Computed values

Within HSE, F_O in zircon-type HfSiO4 is found to have a metastable E(+/0) - E_VBM of 6.21 eV and a metastable E_CBM - E(+/0) of 1.03 eV.